DFT results

When Rh₅Zn [P4/mmm, no. 123] is calculated with DFT (LDA), the unit cell volume (Z = 1) is 79.16 Å³. When InCr₃VTe₈ [R3m, no. 160] is calculated with r2SCAN+rVV10, the volume of the unit cell (hexagonal axes) is 1094 Å³ and the number of atoms in the cell is 39. We ran DFT-r2SCAN on strontium digermanide [P3̄m1, no. 164] and found that its unit cell volume (Z = 1) is 76.20 Å³ and its volume per atom is 25.40 Å³. We ran DFT-r2SCAN on Sc₃O₄F [Cmc2₁, no. 36] and found that its unit cell volume (32 atoms) is 427.8 Å³. We ran DFT-r2SCAN on Ca₆Pd₂Ga [Immm, no. 71] and found that its cell volume (Z = 4) is 1028 Å³. When PdSiSe₃ [Cmmm, no. 65] is calculated with r2SCAN+rVV10, the cell volume V (Z = 4) is 469.4 Å³. We ran r2SCAN+rVV10 on vanadia [C2/m, no. 12] and found that its unit-cell volume (28 atoms) is 348.9 Å³. When WAlO₄ [P2₁/c, no. 14] is calculated with DFT-PBEsol, the unit cell volume (Z = 2) is 121.8 Å³ and the volume per atom is 10.15 Å³.